Task: estimate the SCAN+rVV10 result for LaMnAl6 (P4/mmm).
Answer: unit cell volume 155.1 Å³, number of atoms in the cell 8 and volume per atom 19.38 Å³

Task: estimate the MACE-MPA-0 (machine-learned potential) result for Ta2O5 (Pbam) (remark: doubtful: it relaxed to a cell whose proportions differ from the given one's by over 8%).
Answer: unit cell volume (Z = 2) 243.2 Å³

Task: estimate the LDA result for WMo3Se8 (P-6m2).
Answer: unit cell volume (12 atoms) 232.2 Å³ and volume per atom 19.35 Å³

Q: What does r2SCAN give for Pb3MgS4 (P4/mmm)?
A: The unit cell volume (Z = 1) is 198.9 Å³ and the volume per atom is 24.86 Å³.

Task: estimate the PBEsol result for CoInAgCu2 (Cmcm).
Answer: unit cell volume (20 atoms) 283.7 Å³ and volume per atom 14.19 Å³

Task: estimate the r2SCAN result for CsRuIO6 (P312).
Answer: unit cell volume (Z = 1) 160.5 Å³

Task: estimate the r2SCAN result for ScGaO3 (P63/mmc).
Answer: unit cell volume 109.9 Å³ and number of formula units Z 2

Task: estimate the r²SCAN+rVV10 result for PtAu2Sn4 (C2/m).
Answer: unit cell volume (14 atoms) 318.2 Å³

Task: estimate the r²SCAN+SOC result for Mo5CuAl2 (P-4m2).
Answer: unit cell volume 119.4 Å³ and number of formula units Z 1

Task: estimate the LDA result for orthorhombic CuGeO3.
Answer: unit cell volume (Z = 2) 113.6 Å³

Task: estimate the BLYP result for BaTaO3 (Pm-3m).
Answer: unit cell volume (5 atoms) 73.00 Å³

Q: What does r2SCAN give for WP (P-6m2)?
A: The unit cell volume is 28.92 Å³ and the number of formula units Z is 1.

Task: estimate the BEEF-vdW result for YMn2Sn2 (I4/mmm) (remark: not the ground state).
Answer: unit cell volume 222.3 Å³ and number of formula units Z 2

Task: estimate the SevenNet-0 (machine-learned potential) result for KAuS2 (P4/mbm).
Answer: unit cell volume (Z = 2) 206.8 Å³

Q: What does PBEsol give for Al2O3 (R3m)?
A: The unit cell volume (hexagonal axes, 15 atoms) is 137.0 Å³.

Q: What does HISS give for Nb3Co2Cu (P-3m1)?
A: The unit cell volume (6 atoms) is 83.77 Å³ and the volume per atom is 13.96 Å³.

Task: estimate the r2SCAN result for MgZn3S2Te2 (Pm).
Answer: unit cell volume (8 atoms) 196.8 Å³

Task: estimate the r2SCAN result for Tl3IF2 (P-3m1).
Answer: unit cell volume 162.8 Å³ and number of atoms in the cell 6

Task: estimate the r²SCAN+rVV10 result for BaHfN2 (P4/nmm).
Answer: unit cell volume 141.8 Å³ and number of formula units Z 2

Task: estimate the r2SCAN result for Ba3WO6 (R-3).
Answer: unit cell volume (hexagonal axes) 1111 Å³ and number of formula units Z 6

Q: What does r²SCAN0 give for RaF2 (Fm-3m)?
A: The unit cell volume is 258.3 Å³ and the number of formula units Z is 4.

Task: estimate the MS-B86bl result for Ru2NiAl3 (P4/mmm).
Answer: unit cell volume (Z = 1) 77.53 Å³

Q: What does PBEsol give for ferroelectric LiTaO3?
A: The unit cell volume (hexagonal axes, 30 atoms) is 312.9 Å³ and the volume per atom is 10.43 Å³.

Task: estimate the LDA result for KSi (P3m1).
Answer: unit cell volume (Z = 2) 127.1 Å³

Q: What does PBEsol give for Sr3NBi (Pm-3m)?
A: The unit cell volume (Z = 1) is 138.9 Å³.

Task: estimate the r2SCAN result for Ra7Rh2O11 (I4/mmm).
Answer: unit cell volume 737.2 Å³, number of atoms in the cell 40 and volume per atom 18.43 Å³

Task: estimate the r²SCANh+SOC result for ScInSe2 (R-3m).
Answer: unit cell volume (hexagonal axes) 306.3 Å³ and number of atoms in the cell 12

Q: What does r2SCAN give for Y2ZnGa9 (P4/mmm)?
A: The unit cell volume is 222.0 Å³, the number of formula units Z is 1 and the volume per atom is 18.50 Å³.

Q: What does PBE give for Ba (Fm-3m)?
A: The unit cell volume is 217.2 Å³ and the number of atoms in the cell is 4.

Q: What does vdW-DF-cx give for CaBiS2I (C2/m)?
A: The unit cell volume (Z = 4) is 563.8 Å³.

Task: estimate the r2SCAN result for Cs2SiClBr5 (I4mm).
Answer: unit cell volume (18 atoms) 613.6 Å³

Task: estimate the PBEsol result for Ti3Co2IrRh3Al3 (Imm2).
Answer: unit cell volume 319.1 Å³, number of formula units Z 2 and volume per atom 13.30 Å³